Simulation summary

r2SCAN gives Ga2Ti6N [#164] a density of 5.50 g/cm³, an energy above competing phases of 27 meV/atom, a cohesive energy of 5.07 eV/atom and a states at Fermi level of 0.40 per eV per atom.
r2SCAN gives Ni3Zr2 [#64] a density of 7.843 g/cm³, a mean distance to the nearest neighbour of 2.457 Å, a lattice constant a of 4.943 Å, a lattice constant b of 8.545 Å, a lattice constant c of 7.188 Å and a mean distance from the Zr site to its 15 nearest neighbours of 2.975 Å. In the lab, Ni3Zr2 (amorphous) shows a density of 7.81 g/cm³.
r²SCAN+rVV10 gives amorphous In18Ag14Te68 (remark: a learned potential made the glass) a density of 6.25 g/cm³.
r2SCAN predicts that Re4C2N [#194] (no spin) has a density of 17.44 g/cm³, a cohesive energy of 7.00 eV/atom and a states at Fermi level of 0.353 per eV per atom.
r2SCAN predicts that GaKAs4 [#62] has a density of 4.38 g/cm³, an energy above competing phases of 1 meV/atom and a cohesive energy of 2.93 eV/atom.
r2SCAN predicts that tungsten aluminium boride MAB phase has a density of 10.64 g/cm³, an energy above competing phases of -20 meV/atom, a cohesive energy of 6.24 eV/atom and a states at Fermi level of 0.19 per eV per atom.
r2SCAN gives AlPtMn2 [#31] a density of 9.61 g/cm³, an energy above competing phases of -14 meV/atom, a cohesive energy of 4.58 eV/atom and a states at Fermi level of 0.37 per eV per atom.
r²SCAN+rVV10 gives Hg2Ge2AsP3 [#5] a density of 6.50 g/cm³, an energy above competing phases of 23 meV/atom and a cohesive energy of 2.91 eV/atom.
r2SCAN gives Al6Ni5 [#71] a density of 5.50 g/cm³, an energy above competing phases of 24 meV/atom, a cohesive energy of 4.71 eV/atom and a states at Fermi level of 0.41 per eV per atom.
r²SCAN+rVV10 predicts that RhSbTeO6 [#4] has a density of 6.90 g/cm³, an energy above competing phases of 35 meV/atom and a cohesive energy of 4.38 eV/atom.
r2SCAN gives Co3Mn2HfSb3 [#44] a density of 8.79 g/cm³, an energy above competing phases of 62 meV/atom, a cohesive energy of 4.14 eV/atom and a states at Fermi level of 0.43 per eV per atom.
r2SCAN gives L12 ZrPt3 [Pm-3m] (-0.75% biaxial strain in the (001) plane) a density of 17.40 g/cm³, a mean distance to the nearest neighbour of 2.823 Å, a shortest distance from Pt to its first shell of neighbours of 2.823 Å, a longest distance from Pt to its first shell of neighbours of 2.844 Å and a strain normal to the (001) plane of 0.741 %.